| crystal | symmetry | functional | softest optical mode frequency at q = 0 (negative if unstable) [cm^-1] | direction-averaged CLTE at 300 K [ppm/°C] | mean Gruneisen parameter ⟨γ⟩ (300 K) | isobaric heat capacity at 300 K [J/(mol K)] | entropy at 298.15 K [J/(mol K)] |
|---|---|---|---|---|---|---|---|
| Sr2Au | Fm-3m | r²SCAN | 85.18 | 24.12 | 1.704 | 78.66 | 161.10 |